First-principles data

| compound | symmetry | theory | unit cell volume (9 atoms) [Å³] |
|---|---|---|---|
| CdSbAsO₆ | No. 149 | DFT-r2SCAN | 107.7 |